Simulation summary

r²SCAN gives YTi<sub>2</sub>CoIr intermetallic (#107) a volume of 17.9 Å³ per atom.

r²SCAN gives ScPt<sub>2</sub>In intermetallic (#194) a stiffness matrix element C<sub>11</sub> of 212 GPa, a stiffness matrix element C<sub>12</sub> of 114 GPa, a stiffness matrix element C<sub>13</sub> of 116 GPa, a stiffness matrix element C<sub>33</sub> of 226 GPa and a stiffness matrix element C<sub>44</sub> of 12.4 GPa.